First-principles data

With MACE-MPA-0 (machine-learned potential), we obtain for SrPd₂P₄ (space group I4/mmm) a unit cell volume (14 atoms) of 280.5 Å³ and a volume per atom of 20.04 Å³.